C₉H₁₈N₄O₆ (space group P1) by r2SCAN+rVV10 → energy above the ground-state hull 102 meV atom⁻¹, cohesive energy E_c 4.52 eV/atom, density 1.50 g/cm³
HoH₃ (space group P3̄c1) by r²SCAN → ε_2^inter(3 eV) 7.7, ε_2^inter(5 eV) 6.4